NiTiVS$_{4}$ [Imma]; r2SCAN+SOC; orbital magnetic moment of nickel with spins along the b axis 0.066 μ_B; orbital magnetic moment of titanium with spins along the b axis -0.005 μ_B; orbital magnetic moment of vanadium with spins along the b axis -0.027 μ_B; Ni orbital moment for magnetization along the a axis 0.075 μ_B; Ti orbital moment for magnetization along the a axis -0.006 μ_B; V orbital moment for magnetization along the a axis -0.024 μ_B
IrSiS [P21]; r2SCAN shifted to the HSE06 gap; long-wavelength index of refraction 3.59; electronic contribution to the dielectric constant 12.9; refractive index n (λ = 589 nm) 4.52; birefringence Δn at long wavelengths 0.066; birefringence at a wavelength of 589 nm 0.550; direct absorption onset at α = 1 μm⁻¹ 1.90 eV
S in place of Ge or Si at the interface of Si0.5Ge0.5 on Si(110), 1.19×10¹⁴ per cm²; r2SCAN meta-GGA (remark: the alloy is an ordered stand-in); energy of segregation from the silicon interior to the interface -0.07 eV; E$_{seg}$ (relative to bulk Si$_{0.5}$Ge$_{0.5}$) 0.03 eV; partitioning energy (bulk Si$_{0.5}$Ge$_{0.5}$ minus bulk Si) -0.10 eV
CoNi2ZnN [P4/mmm]; r2SCAN meta-GGA; heat of formation -0.1 eV atom⁻¹
CsPbPuCl6 [P1]; r2SCAN+rVV10 shifted to the HSE06 gap; refractive index nearly perpendicular to (100) at a wavelength of 589 nm 1.74; refractive index at 589 nm at 20° to the c axis 1.80; n(589 nm) at 11° from the b axis 1.81
Gd2ZnO4 [C2/m], (001) surface, ending in O over Gd, from the bulk band edges; HSE06 hybrid DFT; surface IP 6.8 eV
Al$_{4}$SbP$_{3}$ [Amm2]; HSE06 hybrid DFT; calculated band gap 1.0 eV
SrAgAu [P-6m2]; r2SCAN meta-GGA; ε″ (interband, 0.5 eV) 44; ε″ (interband, 0.75 eV) 19; ε″ (interband, 1 eV) 6.8; ε″ (interband, 1.25 eV) 5.9; ε″ (interband, 1.5 eV) 13; ε″ (interband, 2 eV) 14
Tl$_{2}$NbBr$_{2}$Cl$_{4}$ [C2/m]; r2SCAN+rVV10; effective hole mass parallel to b 2.6 m_e; hole mass along the a-axis 2.8 m_e
ZnSbSe$_{2}$S [P-1]; r2SCAN+D3(BJ); atomic volume 24 Å³/atom
La$_{7}$Pd$_{3}$ [P6$_{3}$mc]; r2SCAN meta-GGA; intraband plasma frequency 1.80 eV; root mean square (RMS) electron velocity on the Fermi surface 1.96 ×10⁵ m/s; ρ·λ 31.9 ×10⁻¹⁶ Ω m²; plasma frequency along the direction where it is lowest 1.60 eV; maximum plasma frequency 2.13 eV; electrical resistivity times electron mean free path (ρ·λ) for transport along the best axis 22.5 ×10⁻¹⁶ Ω m²
Ti$_{3}$Co$_{2}$Ga$_{3}$ [P-62m]; PET-OMat-S (machine-learned potential); atomic volume 14 Å³/atom
Cu$_{3}$TaSeS$_{2}$Te [Cm]; r2SCAN+D3(BJ); orientationally averaged effective hole mass (harmonic average) 0.587 m_e
La$_{2}$GeMoO$_{8}$ [I-4], positive charge carriers (holes); r2SCAN+SOC (remark: The holes are so heavy that they may hop rather than move in bands, which the calculation assumes); maximum power factor divided by relaxation time at 300 K 16 ×10¹⁰ W/(m K² s); maximum power factor divided by relaxation time at 600 K 17 ×10¹⁰ W/(m K² s); maximum power factor divided by relaxation time at 900 K 16 ×10¹⁰ W/(m K² s)
Mg2HgZnSeS3 [Cm]; HSE06 hybrid DFT; orientationally averaged effective hole mass (harmonic average) 0.471 m_e; ΔE$_{mix}$ vs. I-42m Mg$_{2}$HgZnSe$_{4}$ and I-42m Mg$_{2}$HgZnS$_{4}$ 3.941 meV atom⁻¹
amorphous Si$_{11.7}$Zr$_{5}$Te$_{16.7}$O$_{66.7}$; r2SCAN+rVV10 (remark: a learned potential made the glass; this method failed its lab check; its conductivities tend to be low); thermal conductivity (Allen-Feldman, 100 K) 0.319 W/m·K; thermal conductivity (Allen-Feldman, 150 K) 0.415 W/m·K; thermal conductivity (Allen-Feldman, 200 K) 0.479 W/m·K; thermal conductivity (Allen-Feldman, 250 K) 0.525 W/m·K; thermal conductivity (Allen-Feldman, 400 K) 0.602 W/m·K; thermal conductivity (Allen-Feldman, 500 K) 0.629 W/m·K
Na$_{3}$GaS$_{3}$ [P2$_{1}$/c], (100) surface, terminated by S over Na, from the bulk band edges; r2SCAN meta-GGA; surface EA 1.9 eV
Rb2NaAl6F21 [C2], Nd on Na's site; r2SCAN with HSE06 band edges (remark: further charges may be stable; By its imaginary polar vibration the perfect crystal would distort at 0 K, and these numbers are for the undistorted form; 4f levels left out); (+2/+1) thermodynamic transition level above the valence band edge 7.80 eV; (+2/+1) thermodynamic transition level below the conduction band edge 1.76 eV
KMgP [P4/nmm]; r2SCAN meta-GGA; heat of formation -0.8 eV atom⁻¹
(HXe)(CN) [R3m]; the Bethe-Salpeter equation (on r2SCAN's bands); lowest singlet exciton binding energy from the Bethe–Salpeter equation 1.535 eV; singlet–triplet energy gap ΔE$_{ST}$ 1273.3 meV; lowest bright exciton oscillator strength for optimally polarised light 32.1 per nm³; total oscillator strength density of the lowest-lying bright exciton 10.69 per nm³; energy difference ΔE between the first non-dark singlet state and the lowest singlet state 0.000 meV; first bright exciton energy above S$_{1}$ 0.000 meV
AgCdGaTe3 [Cm]; r2SCAN+rVV10; conduction-band density-of-states effective mass 0.080 m_e; effective density of states at the conduction band edge at 300 K 5.7e+17 per cm³; spacing of the two lowest CBs 1.63 eV; hole mass 0.40 m_e; density-of-states mass m$_{d}$* for holes 1.4 m_e; N$_{v}$ at 300 K 4.1e+19 per cm³
TaV$_{3}$C [Pnma], interstitial F; r2SCAN meta-GGA; binding energy of a single interstitial F atom 1.23 eV; volume change on inserting one F atom 8.7 Å3; net cell magnetic moment change ΔM for one added F atom 0.00 μ_B
orthorhombic bismuth chromite; r2SCAN meta-GGA; heat of formation -1.8 eV atom⁻¹
Li$_{2}$SrGeS$_{4}$ [I-42m], Li antisite on the Sr site, growth conditions giving the lowest defect formation energy; r2SCAN with HSE06 band edges; defect formation energy at mid-gap 0.36 eV